According to HSE06, zinc-blende beryllium oxide has a volume of the unit cell of 54.48 Å³, a number of formula units Z of 4 and a volume per atom of 6.810 Å³.